First-principles data

Compound	Space group	Case	Method	Result	measured
potassium thallium gallium oxide KTlGa2O4	R-3	-	r2SCAN	density 6.00 g/cm³; energy above competing phases 10 meV/atom; cohesive energy 4.30 eV/atom	-
lithium thallium bromide LiTl2Br6	P-1	-	r²SCAN+rVV10	density 5.53 g/cm³; energy above competing phases 48 meV/atom; cohesive energy 2.52 eV/atom	-
ordered CuI0.5Cl0.5	P-3m1	-	r²SCAN+rVV10	density 5.41 g/cm³; energy above competing phases 70 meV/atom; cohesive energy 3.10 eV/atom	-
yttrium nickel arsenide YNiAs	P63/mmc	-	r2SCAN	density 6.80 g/cm³; energy above competing phases 47 meV/atom; cohesive energy 5.05 eV/atom; states at Fermi level 0.44 per eV per atom	-
tin selenide SnSe	I41/amd	-	r2SCAN	density 5.99 g/cm³; energy above competing phases 25 meV/atom; cohesive energy 3.32 eV/atom	SnSe (Pnma): density = 6.18 g/cm³ (theoretical (fully dense) density), cohesive energy = 619 kJ/mol, or 3.21 eV per atom (heats of formation)
strontium cadmium zinc fluoride SrCdZnF6	Aea2	-	r2SCAN	density 5.13 g/cm³; energy above competing phases 31 meV/atom; cohesive energy 4.15 eV/atom	-
Ba3CaS4	Pm-3m	-	PBEsol	density 4.043 g/cm³; mean distance to the nearest neighbour 3.100 Å; lattice constant a 6.200 Å; mean distance from Ca to its 6 nearest neighbours 3.100 Å; mean distance from Ba to its 6 nearest neighbours 3.100 Å	-
beta-GaO(OH)	Pmn21	-	r2SCAN	density 5.39 g/cm³; energy above competing phases 14 meV/atom	GaO(OH) (orthorhombic, Pnma): density = 5.2 g/cm³
LiCaF3	R3c	-	r²SCAN+rVV10	density 3.14 g/cm³; energy above competing phases 77 meV/atom; cohesive energy 5.07 eV/atom	-
silver sulfide Ag2S	Fd-3m	-	r²SCAN+rVV10	density 7.49 g/cm³; energy above competing phases 11 meV/atom; cohesive energy 3.24 eV/atom; states at Fermi level 0.02 per eV per atom	Ag2S (P21/c): density = 7310 kg/m³, cohesive energy = 3.03 eV per atom (heats of formation)
RbSbClF5	Cmcm	-	PBEsol	density 3.32 g/cm³	-
manganese sulfide MnS	P63/mmc	-	r²SCAN+rVV10	density 4.27 g/cm³; energy above competing phases 9 meV/atom; cohesive energy 4.37 eV/atom	MnS (Fm-3m): density = 3990 kg/m³ (298 K), cohesive energy = 4.03 eV per atom
strontium silver oxide SrAgO2	C2/m	-	r2SCAN	density 6.09 g/cm³; energy above competing phases 111 meV/atom	-
La3NS3	Pnma	-	r2SCAN	density 5.14 g/cm³; energy above competing phases -24 meV/atom; cohesive energy 5.98 eV/atom	-
cubic K2PdBr6	-	-	r²SCAN+rVV10	density 4.18 g/cm³; cohesive energy 2.79 eV/atom	-
CaAu2	I4/mmm	-	PBE	density 10.95 g/cm³; energy above competing phases 47 meV/atom; cohesive energy 3.34 eV/atom; states at Fermi level 0.37 per eV per atom	-
rhodium boride Rh7B3	P63mc	-	r2SCAN	density 10.78 g/cm³; energy above competing phases 14 meV/atom; cohesive energy 5.93 eV/atom; states at Fermi level 0.96 per eV per atom	density = 10.823 g/cm³ (X-ray)
ScSeCl	Pmmn	-	PBE	density 3.07 g/cm³; energy above competing phases 8 meV/atom; cohesive energy 4.64 eV/atom	-
Mn-Ni-Be compound Mn2NiBe	Pmma	non-spin-polarized	r²SCAN+rVV10	density 7.66 g/cm³; cohesive energy 3.83 eV/atom; states at Fermi level 0.925 per eV per atom	-
CaBeSiO4	Cc	-	r2SCAN	density 3.01 g/cm³; cohesive energy 6.30 eV/atom	-
lithium barium bromide LiBaBr3	P21/m	-	r2SCAN	density 4.17 g/cm³; energy above competing phases 41 meV/atom; cohesive energy 3.71 eV/atom	-
Li12Te5I2	R-3m	-	r²SCAN+rVV10	density 3.46 g/cm³; energy above competing phases 6 meV/atom; cohesive energy 3.05 eV/atom	-
ordered In0.5Ga0.5F3	R-3	-	r2SCAN	density 4.77 g/cm³; energy above competing phases -6 meV/atom; cohesive energy 4.17 eV/atom	-
cobalt manganese oxide CoMn2O4	Imma	-	r²SCAN+rVV10	density 5.28 g/cm³; energy above competing phases 38 meV/atom; cohesive energy 5.18 eV/atom; states at Fermi level 0.03 per eV per atom	-